DFT results

Crystal, Space group, System, Theory, Result, experiment
rhombohedral Al1 B1 Ga3 Sb5, R3m, +3% (0001) biaxial strain, r2SCAN+SOC, "density of states N(E) averaged over approximately E_F ± 0.2 eV 0.033 states/eV per atom; E_strain 18.19 meV/atom; average in-plane normal stress (+ tensile, − compressive) 3.435 GPa", -
monoclinic barium azide (Ba(N₃)₂), P2₁/m, -, revPBE+D3, static dielectric constant 8.0, static permittivity = 7.7
trigonal Al2 As6 B1 Ga3, P3m1, "ε_biax = +1.6% in the (0001) plane, all other strains zero", PBEsol, "E_strain 5.968 meV/atom; average in-plane normal stress (+ tensile, − compressive) 2.712 GPa", -
monoclinic Na2 Np1 Sr1 Te4, P2/m, -, r2SCAN+rVV10, Sr-site V_zz 1.56 ×10²¹ V/m²; electric field gradient asymmetry η at the strontium nucleus 0.74; Sr quadrupolar coupling magnitude 11.5 MHz; max. NQR freq. (Sr) 1.83 MHz, -
tetragonal Ag1 Ba2 Ga3 Zn4, P4̄m2, "neutral vacancy on the Zn sublattice, 2g position, fractional coordinates 0, 0.5, 0.88, Zn-rich chemical potential", r²SCAN, unrelaxed E_form 1.15 eV; total moment difference (final − initial) 0.0 Bohr magnetons, -
monoclinic Cl4 Li1 Sr1 Tl1, P2₁/m, -, r2SCAN+rVV10 shifted to the HSE06 gap, direct absorption onset at α = 1 μm⁻¹ 5.66 eV; computed absorption threshold measured from the band-gap energy 0.22 eV; direct absorption onset at α = 10 μm⁻¹ 5.85 eV; α_dir(589 nm) 0.00 per μm; maximum theoretical PV efficiency for a 0.5-micrometer-thick absorber (direct absorption only) 0.0 %, -
Mg5Pt, Pmma, -, r²SCAN, Pt-5d N(E_F) per eV per Pt atom 0.13, -
monoclinic Er1 O6 Ru1 Sr2, P2₁/c, -, r²SCAN, mean Ru spin magnetic moment including the spin polarization it induces 2.91 Bohr magnetons, -
cubic Co7 Mn1, Fm3̄m, -1% (001) biaxial strain, SevenNet-l3i5 (machine-learned potential), V/N 10.3 Å³/atom, -
NiAs-type BaO, P63/mmc, N on O's site, r2SCAN with HSE06 band edges, number of unpaired electrons (q = +2) 1; number of unpaired electrons (q = +1) 0.00; number of unpaired electrons (q = 0) 1; number of unpaired electrons (q = -1) 0.00, -
chalcopyrite beryllium silicon nitride, I4̄2d, "vacancy on the Be sublattice, optimal growth conditions for forming the defect", r2SCAN with HSE06 band edges, charge-state +4 formation energy (E_F at the VB maximum) 3.33 eV; charge-state -1 formation energy (E_F at the VB maximum) 7.19 eV; charge-state -2 formation energy (E_F at the VB maximum) 9.87 eV, -
rhombohedral Ge1 O6 Y2 Zn1, R3, -, r2SCAN+D3(BJ)-ATM, static dielectric constant 18.2, -